Simulation summary

Cu2GeHfS4 in Cm | DFT-r2SCAN | cell volume V (16 atoms) 294.4 Å³ | volume per atom 18.40 Å³
CdPb2Se4Sn in R-3m | DFT-r2SCAN | cell volume V (hexagonal axes) 653.0 Å³ | number of atoms in the cell 24
FLiO3Se in C2/m | r2SCAN+D3(BJ) | cell volume V (24 atoms) 322.1 Å³
Al2Ca6Cd3Mg in I4mm | SevenNet-0 (machine-learned potential) | cell volume V (24 atoms) 679.1 Å³ | volume per atom 28.30 Å³